formula & symmetry & system & theory & median free path (heat carriers) [nm] & median speed (heat carriers) [km/s] & median lifetime (heat carriers) [ps] \\
\hline
defect chalcopyrite HgAl$_{2}$Se$_{4}$ & - & calculated at 600 K & DFT (r2SCAN) & 45 & 1.8 & 19 \\
K$_{2}$LiAlP$_{2}$ & Ibam & calculated at 300 K & DFT (r2SCAN) & 27 & 2.9 & 7.6 \\